First-principles data

L12 PtFe3 in Pm-3m; DFT (LDA); cell volume V: 47.43 Å³; number of formula units Z: 1